Simulation summary

| compound | symmetry | case | theory | remark | result | experiment |
|---|---|---|---|---|---|---|
| CoRuF6 | R-3 | - | r2SCAN+U shifted to the HSE06 gap | - | calculated onset above band gap 0.03 eV; onset of direct absorption at 10 per μm 3.49 eV; direct absorption at 589 nm 0.00 per μm; efficiency of an ideal solar cell 0.5 μm thick by direct absorption 6.4 % | - |
| Bi5Al2O12 | C2/m | - | DFT (r2SCAN) | - | states at the Fermi level 0.30 per eV per atom | - |
| Ta2W3Si10(510) | C2/m | - | DFT (r2SCAN) | - | work function 4.37 eV | - |
| SrIr2P2 | P3221 | at 300 K | DFT (r2SCAN) | - | frequency below which heat is carried in 100 nm grains (50%) 62 cm-1; frequency below which heat is carried in 100 nm grains (90%) 114 cm-1 | - |
| In4AsP3 | P-43m | (110) surface, ending in In2P2 over In2AsP, from the bulk band edges | r2SCAN+rVV10 | - | surface ionization energy 5.32 eV | - |
| Sr2FeNbO6 (strontium iron niobate) | P2_1/c | - | r2SCAN+U | - | highest phonon frequency 817 cm-1; mean phonon frequency 311 cm-1; Debye temperature of the mean phonon frequency 597 K; widest phonon gap 139 cm-1; zero point energy 57.9 meV/atom; isochoric specific heat at 298 K 0.480 J/(g K) | - |
| BaAuIn | P-62m | - | DFT (r2SCAN) | - | field gradient Vzz (Ba) 7.20 ×10²¹ V/m²; field gradient's asymmetry (Ba) 0.43; quadrupole coupling size (Ba) 41.1 MHz; highest NQR line (Ba) 21.2 MHz; field gradient Vzz (In) -3.22 ×10²¹ V/m²; field gradient's asymmetry (In) 0.09 | - |
| BaIn2Te4 | Cccm | electrons | r2SCAN + spin-orbit coupling | - | highest power factor over relaxation time (with a coefficient of at least 100 microvolt per K, 300 K) 2.1 ×10¹⁰ W/(m K² s); highest power factor over relaxation time (with a coefficient of at least 100 microvolt per K, 600 K) 11 ×10¹⁰ W/(m K² s) | - |
| RhSF | P3m1 | native Rh interstitial, Δμ at the growth limit of lowest defect ΔHf | r2SCAN+rVV10 with HSE06 band edges | - | formation energy with Fermi level at valence band top (charge +1) 1.00 eV; formation energy with Fermi level at valence band top (charge 0) 2.29 eV; formation energy with Fermi level at valence band top (charge -1) 3.75 eV; formation energy with Fermi level at valence band top (charge -2) 6.02 eV | - |
| Li5Ni3Mn2O10 | P-1 | - | r2SCAN+U shifted to the HSE06 gap | - | refractive index at 589 nm (at 37° from a) 0.71; refractive index at 589 nm (at 34° from b) 2.32; refractive index at 589 nm (at 45° from c) 2.42 | - |
| ScPtAl4 | Cmcm | - | DFT (r2SCAN) | - | volume 17.4 Å³/atom | - |
| CaPt6Ga12 | R-3m | - | DFT (r2SCAN) | - | permittivity at 633 nm (ε1) 4.5; permittivity at 633 nm (ε2) 32 | - |
| CsLaIn2I6 | R3 | +1.6% biaxial strain in the (0001) plane, other dimensions held | DFT-PBEsol | - | lowest optical phonon at the zone centre (negative if imaginary) 20.88 cm⁻¹; mean electronic relative permittivity 4.499; long-wavelength refractive index (mean over directions) 2.121 | - |
| Sr6Ni2Ag | Immm | - | DFT (r2SCAN) | - | magnetisation 0.046 T; spin polarisation at Fermi level 7 % | - |
| Ge2TeS2 | Cc | at T = 300 K | r2SCAN+rVV10 | - | frequency below which heat is carried in 100 nm grains (50%) 26 cm-1; frequency below which heat is carried in 100 nm grains (90%) 109 cm-1 | - |
| Ga4AlN5 | I-4m2 | neutral N vacancy | DFT (r2SCAN) | - | change of the net moment by a vacancy 1 μB | - |
| PbGe4O9 (lead tetragermanate) | P321 | - | DFT (r2SCAN) | - | energy above hull 23 meV/atom; cohesive energy 4.87 eV/atom; density 5.93 g/cm³; formation energy with spin-orbit coupling -1.706 eV/atom | PbGe4O9 (otjisumeite): density = 5.77 g/cm³ (single crystal, calculated from X-ray cell) |
| CaY2Cu2Al7 | R-3m | - | DFT (r2SCAN) | - | reflectance (450 nm) 58 %; reflectance (550 nm) 60 %; reflectance (633 nm) 59 %; reflectance (650 nm) 60 % | - |
| SnSiGe2 | R3m | -3% biaxial strain in the (0001) plane | DFT-PBEsol | - | volume 23.6 Å³/atom | - |
| La2Pt3CuSn4 | P-4m2 | - | DFT (r2SCAN) | - | plasma frequency 4.67 eV; rms Fermi velocity 6.77 ×10⁵ m/s; resistivity times mean free path 15.6 ×10⁻¹⁶ Ω m²; lowest plasma frequency 3.85 eV; highest plasma frequency 5.02 eV; resistivity times mean free path along best axis 13.6 ×10⁻¹⁶ Ω m² | - |
| ordered In0.25Ga0.75P0.75Sb0.25 | Pm | [010]–[100] shear strain: +2.25% | BEEF-vdW | - | energy relative to the unstrained cell 1.357 meV/atom; shear stress 0.781 GPa | - |
| cubic ScAl3 (100) on a cubic Cu (100) substrate, coincidence cell 3 | - | - | r2SCAN+rVV10 | - | work of separation 3.16 J/m²; shortest distance across 2.33 Å; contact potential -0.142 eV | - |
| Tl2BaSn2S4 | C2/m | - | r2SCAN+rVV10 | - | electron density of states mass 1.6 m_e; effective density of conduction states at 300 K 5e+19 per cm³; distance to the next conduction band 0.31 eV; hole mass 0.23 m_e; hole density of states mass 0.43 m_e; effective density of valence states at 300 K 7.1e+18 per cm³ | - |
| SrRh2Ge2 | I4/mmm | copper dissolved at low concentration | DFT (r2SCAN) | it replaces Ge; with a chemical potential of -1.63 eV for the replaced atom | heat of solution from its element 0.10 eV | - |
| CsNiMnCl6 | C2 | - | r2SCAN+U+rVV10 shifted to the HSE06 gap | - | calculated onset above band gap 0.03 eV; direct absorption at 589 nm 0.00 per μm; efficiency of an ideal solar cell 0.5 μm thick by direct absorption 17.2 % | - |
| LaYPd2 | Amm2 | - | SevenNet-0 (machine-learned potential) | - | lowest optical phonon at the zone centre (negative if imaginary) 51.68 cm⁻¹ | - |
| Ca5Ni2As | I4/mcm | - | DFT (r2SCAN) | - | shear modulus 21.9 GPa; Young's modulus 55.6 GPa; Poisson ratio 0.27; density 3.24 g/cm³; hydrostatic bulk modulus 40.1 GPa; universal anisotropy index 0.53 | - |
| MoRu2Zn | P4/mmm | - | DFT (r2SCAN) | - | plasma frequency 4.87 eV; rms Fermi velocity 4.49 ×10⁵ m/s; resistivity times mean free path 10.4 ×10⁻¹⁶ Ω m²; lowest plasma frequency 2.64 eV; highest plasma frequency 5.67 eV; resistivity times mean free path along best axis 7.77 ×10⁻¹⁶ Ω m² | - |
| TbMn6Ge6(10-11) | P6/mmm | - | RPBE | - | surface energy 1.32 J/m2 | - |
| chalcopyrite magnesium germanium arsenide(001) | - | a half layer of As termination above MgGe, from the bulk band edges | DFT (r2SCAN) | - | surface ionization energy 5.29 eV | - |
| RaZr2F10 | C2/c | - | DFT (r2SCAN) | - | field gradient Vzz (Ra) 2.97 ×10²¹ V/m²; field gradient's asymmetry (Ra) 0.44; field gradient Vzz (Zr) -5.24 ×10²¹ V/m²; field gradient's asymmetry (Zr) 0.95; quadrupole coupling size (Zr) 22.3 MHz; highest NQR line (Zr) 5.95 MHz | - |
| KHg2SeBr8 | P-1 | - | r2SCAN+rVV10 | - | energy above hull 85 meV/atom; cohesive energy 2.00 eV/atom; density 4.83 g/cm³; formation energy with spin-orbit coupling -0.581 eV/atom | - |